Computed values

Formula	Space group	System	Theory	Remark	Result
CaBi6V4O20	P-1	V vacancy, site 2i at 0.06 0.27 0.76	r2SCAN with HSE06 band edges	-	transition level below conduction band (+3/+2) 3.53 eV; transition level above valence band (-1/-5) 1.79 eV; transition level below conduction band (-1/-5) 2.19 eV
SrZrP2O8	P-1	N_O center, Wyckoff site 2i, x = 0.19, y = 0.42, z = 0.97	r2SCAN with HSE06 band edges	-	transition level below conduction band (+3/+2) 5.53 eV; transition level above valence band (0/-1) 2.14 eV; transition level below conduction band (0/-1) 3.95 eV
tetragonal SrHfO3	I4/mcm	Ni on Hf's site	r2SCAN with HSE06 band edges	further charges may be stable; The perfect crystal gains by a distortion that a defect or a carrier set off in another calculation, so it is probably unstable at 0 K, and these numbers are for the undistorted form	transition level below conduction band (+3/+2) 5.13 eV; transition level above valence band (-1/-2) 2.06 eV; transition level below conduction band (-1/-2) 3.66 eV